Simulation summary

Within DFT (LDA), PdSe₂ (Fd3̄m) (remark: doubtful: it includes the strain energy of another functional's geometry) is found to have a total-energy difference E − E_Pnnm of 35.92 meV per atom.